Simulation summary

AgAl6Ba2Pd (space group R-3m)
functional: r2SCAN meta-GGA
formation energy: -0.40 eV per atom

Cu5Pt (space group C2/m)
functional: DFT (PBEsol)
volume: 12.1 Å³ per atom